According to DFT (r2SCAN), triclinic AuIr$_{2}$O$_{2}$F$_{8}$ (P-1) has a unit cell volume (13 atoms) of 193.3 Å³.
At the rVV10 level, Ge3S2SeTe3 (R3) shows a unit cell volume (hexagonal axes) of 727.8 Å³ and a number of formula units Z of 3.
At the DFT (r2SCAN) level, orthorhombic PbSi$_{5}$ (Imm2) shows a unit cell volume (12 atoms) of 272.7 Å³.
According to hybrid DFT (HSE06), monoclinic BeAl$_{2}$SiN$_{4}$ (Pc) has a unit cell volume (16 atoms) of 148.8 Å³ and a volume per atom of 9.300 Å³.
According to MACE-MPA-0 (machine-learned potential), orthorhombic HfTi$_{3}$Pt$_{6}$ (Amm2) has a unit cell volume of 330.2 Å³ and a number of formula units Z of 2.
At the PET-OMat-S (machine-learned potential) level, trigonal Ti$_{5}$Ir$_{3}$Ga$_{2}$ (P3m1) shows a unit cell volume of 158.1 Å³ and a number of formula units Z of 1.
At the DFT (r2SCAN) level, CeFeH5 (Immm) shows a unit cell volume of 115.8 Å³ and a number of formula units Z of 2.
At the DFT-PBE level, HfTiV2O8 (P2) shows a unit cell volume of 143.7 Å³ and a number of atoms in the cell of 12.
At the DFT (r2SCAN) level, trigonal Hf$_{2}$TiGeC$_{4}$ (P3m1) shows a unit cell volume (8 atoms) of 114.1 Å³ and a volume per atom of 14.27 Å³.
According to DFT-PBE, orthorhombic Pd$_{4}$Sn$_{2}$Si$_{3}$ (Amm2) has a unit cell volume of 363.6 Å³ and a number of atoms in the cell of 18.
At the r2SCAN+U level, LuCuO3 (R3c) shows a unit cell volume (hexagonal axes, Z = 6) of 324.9 Å³.
According to DFT (r2SCAN), monoclinic PbZnSeTe (P2/m) has a unit cell volume of 211.4 Å³ and a number of atoms in the cell of 8.
According to r2SCAN+D3(BJ), orthorhombic GaAlSe$_{3}$ (Cmc2$_{1}$) has a unit cell volume of 455.8 Å³, a number of formula units Z of 4 and a volume per atom of 22.79 Å³.
At the r2SCAN+D3(BJ) level, monoclinic LaSc$_{2}$Br$_{3}$At$_{6}$ (Cm) shows a unit cell volume (24 atoms) of 943.1 Å³ and a volume per atom of 39.29 Å³.
According to PET-OMat-S (machine-learned potential), cubic Li$_{2}$InPb (Fm-3m) has a unit cell volume (16 atoms) of 336.1 Å³.
According to DFT-PBEsol, CaPd2Sn (R-3m) has a unit cell volume (hexagonal axes) of 245.2 Å³ and a number of formula units Z of 3.